Computed values

With PBEsol+DMFT, we obtain for tetragonal CoNi₄Pd in P4/mmm a largest persistent d-electron local moment in the paramagnet of 1.381 Bohr magnetons, a largest unscreened (instantaneous) d-shell local moment of 1.812 Bohr magnetons and a quasiparticle mass enhancement of 2.755.